Task: estimate the r2SCAN+rVV10 result for Ag2CdSnSe3S (Cm).
Answer: average Ag Bader charge 0.35 e, average Cd Bader charge 0.85 e, average Sn Bader charge 1.35 e, average Se Bader charge -0.69 e and average S Bader charge -0.84 e

Q: What does LDA give for Zr4CoRh (P4/mmm) (1 + 1 superlattice) (remark: doubtful: it includes the strain energy of another functional's geometry)?
A: The ΔE$_f$ is -0.35 eV/atom.